DFT results

Ta3MoB4 (Pmm2) | DFT (PBE) | density 12.74 g/cm3 | ΔE vs. competing phases 3 meV/atom | cohesive energy E_c 7.71 eV per atom | N(E_F) 0.34 per eV per atom
ScPtGe (scandium platinum germanide) (P-6m2), ISPIN = 1 | DFT (r2SCAN) | density 10.00 g/cm3 | cohesive energy E_c 5.63 eV per atom | N(E_F) 0.34 per eV per atom
perovskite LaNiO3 (R-3c) | r2SCAN+U | density 7.16 g/cm3 | ΔE vs. competing phases -41 meV/atom | N(E_F) 0.13 per eV per atom [expt.: density = 7.219 g/cm³ (rhombohedral)]
NaSrAs (sodium strontium arsenide) (P-62m) | DFT (r2SCAN) | density 3.80 g/cm3 | ΔE vs. competing phases -82 meV/atom | cohesive energy E_c 2.98 eV per atom
CrTiV3N5 (chromium titanium vanadium nitride) (Amm2) | DFT (PBE) | density 6.16 g/cm3 | ΔE vs. competing phases 53 meV/atom | cohesive energy E_c 6.28 eV per atom | N(E_F) 0.24 per eV per atom
LiSiBO4 (C2221) | DFT (r2SCAN) | density 2.78 g/cm3 | ΔE vs. competing phases 51 meV/atom | cohesive energy E_c 6.12 eV per atom
(NH4)2V2HCl5 (Pm) | r2SCAN+rVV10 | density 2.26 g/cm3 | ΔE vs. competing phases 30 meV/atom | cohesive energy E_c 3.52 eV per atom
Hf(TeO3)2 (P-3) | DFT (PBE) | density 4.49 g/cm3 | ΔE vs. competing phases 62 meV/atom | cohesive energy E_c 5.10 eV per atom
Tl2VF5 (thallium vanadium fluoride) (P4/mmm) | r2SCAN+U | density 6.08 g/cm3 | ΔE vs. competing phases 19 meV/atom
ordered Cd0.75Zn0.25Te0.25S0.25Se0.5 (Pm), (2+2) SL | DFT (PBEsol) | density 5.549 g/cm3 | cell length a 6.931 angstrom | b-axis length 4.229 angstrom | c-axis lattice parameter 14.71 angstrom | lattice angle β of the conventional cell 90.15 deg | mean bond length at the S site for 4-fold coordination 2.492 angstrom
AcTcGe (actinium technetium germanide) (P4/nmm) | DFT (r2SCAN) | density 9.07 g/cm3 | cohesive energy E_c 5.00 eV per atom | N(E_F) 0.596 per eV per atom
RbTlO2 (R-3m) | DFT (r2SCAN) | density 7.93 g/cm3 | ΔE vs. competing phases -64 meV/atom | cohesive energy E_c 3.23 eV per atom
AsN (Pca21) | r2SCAN+rVV10 | density 4.66 g/cm3 | ΔE vs. competing phases 280 meV/atom | cohesive energy E_c 3.67 eV per atom
NpCoSi (neptunium cobalt silicide) (Pnma) | DFT (r2SCAN) | density 10.85 g/cm3 | ΔE vs. competing phases -44 meV/atom | cohesive energy E_c 5.13 eV per atom | N(E_F) 0.62 per eV per atom
NaB2CN (Pmc21) | DFT (r2SCAN) | density 2.22 g/cm3 | ΔE vs. competing phases -9 meV/atom | cohesive energy E_c 5.84 eV per atom
BiTeCl (P21/m) | r2SCAN+rVV10 | density 6.10 g/cm3 | ΔE vs. competing phases 36 meV/atom | cohesive energy E_c 2.80 eV per atom
YZn5 (P6/mmm) | DFT (r2SCAN) | density 6.96 g/cm3 | N(E_F) 0.30 per eV per atom
Na2BeB2O5 (C2) | DFT (r2SCAN) | density 2.24 g/cm3 | cohesive energy E_c 5.71 eV per atom
VMnRhGa (I-4m2) | DFT (r2SCAN) | density 8.42 g/cm3 | cohesive energy E_c 4.47 eV per atom | N(E_F) 0.66 per eV per atom
Fe4Ni4C (iron nickel carbide) (I4/mmm) | DFT (r2SCAN) | density 8.08 g/cm3 | ΔE vs. competing phases 146 meV/atom | cohesive energy E_c 4.93 eV per atom | N(E_F) 0.60 per eV per atom
BaSnAs (barium tin arsenide) (P4/nmm) | DFT (r2SCAN) | density 5.33 g/cm3 | ΔE vs. competing phases 47 meV/atom | cohesive energy E_c 3.61 eV per atom | N(E_F) 0.37 per eV per atom
Mn2AlB2 MAB phase, ISPIN = 1 | DFT (r2SCAN) | density 5.96 g/cm3 | cohesive energy E_c 4.83 eV per atom | N(E_F) 0.52 per eV per atom
Sc5Zr5Si6 (scandium zirconium silicide) (Amm2) | DFT (r2SCAN) | density 4.60 g/cm3 | ΔE vs. competing phases 13 meV/atom | cohesive energy E_c 5.62 eV per atom | N(E_F) 0.38 per eV per atom
Y3Rh3Ga8 (Immm) | DFT (r2SCAN) | density 7.54 g/cm3 | ΔE vs. competing phases 43 meV/atom | cohesive energy E_c 4.45 eV per atom | N(E_F) 0.51 per eV per atom
K6Ni5Mn6O23 (potassium nickel manganese oxide) (P1) | r2SCAN+U | density 3.99 g/cm3
TlMnCl4 (thallium manganese chloride) (P-1) | DFT (r2SCAN) | density 4.12 g/cm3 | ΔE vs. competing phases 28 meV/atom | cohesive energy E_c 3.06 eV per atom
Sc3Ta2N6 (scandium tantalum nitride) (C2/m) | DFT (r2SCAN) | density 7.54 g/cm3 | ΔE vs. competing phases 65 meV/atom | cohesive energy E_c 6.89 eV per atom | N(E_F) 0.20 per eV per atom
A-site ordered spinel LiInCr4O8 | r2SCAN+U | density 5.07 g/cm3 | ΔE vs. competing phases -3 meV/atom
HgSe3S3 (P-1) | r2SCAN+rVV10 | density 4.67 g/cm3 | ΔE vs. competing phases 108 meV/atom | cohesive energy E_c 2.55 eV per atom
D022 TaGa3 | DFT (PBE) | density 10.09 g/cm3 | ΔE vs. competing phases 7 meV/atom | cohesive energy E_c 4.16 eV per atom | N(E_F) 0.21 per eV per atom
CaPtAs (calcium platinum arsenide) (I41md) | DFT (r2SCAN) | density 8.07 g/cm3 | ΔE vs. competing phases -72 meV/atom | cohesive energy E_c 4.70 eV per atom | N(E_F) 0.30 per eV per atom
intermetallic Li2CaNi6Rh3 (R-3m) | DFT (PBE) | density 6.94 g/cm3 | ΔE vs. competing phases 114 meV/atom | cohesive energy E_c 4.27 eV per atom | N(E_F) 1.25 per eV per atom